Calculations on TaSbSe4 (C2/m) with r²SCAN+rVV10 yield a unscreened plasma energy of free electrons of 1.93 eV, a least unscreened plasma energy over polarisations of 0.67 eV, a lowest plasmon of 19.01 eV, a sunlight absorbed by an opaque piece of 59 % and a width of hyperbolic range of 0.02 eV.
Calculations on tetragonal MgCo4Zn8 intermetallic (I4/mmm) with r2SCAN yield a unscreened plasma energy of free electrons of 5.14 eV, a least unscreened plasma energy over polarisations of 3.95 eV, a lowest plasmon of 13.19 eV, a plasmonic quality −ε1/ε2 at 633 nm of 0.05, a sunlight absorbed by an opaque piece of 40 % and a daylight through a 10 nm film of 25 %.